Simulation summary

- F₆MnSr (R3̄m): the filling of voids (a learned potential's choice of filling) lithium atoms accommodated per host formula unit 1
- BePr₂Sb₄ (P4̄m2): the filling of voids (a learned potential's choice of filling) lithium atoms accommodated per host formula unit 1